{"formula": "AgGa2Al9", "sg": "P4/mmm, No. 123", "xc": "DFT (r2SCAN)", "unit cell volume [Å³]": 200.9, "number of atoms in the cell": 12}
{"formula": "CuNi7Sn8", "sg": "P-3m1", "xc": "DFT-PBEsol", "unit-cell volume [Å³]": 270.8, "number of atoms in the cell": 16, "volume per atom [Å³]": 16.92}
{"formula": "LaAgAl2", "sg": "P4/nmm", "xc": "PET-OMAD-S (machine-learned potential)", "unit cell volume [Å³]": 165.7, "number of formula units Z": 2, "volume per atom [Å³]": 20.71}
{"formula": "Fe4Pt", "sg": "I4/m, No. 87", "xc": "DFT (r2SCAN)", "volume of the unit cell (Z = 2) [Å³]": 126.2}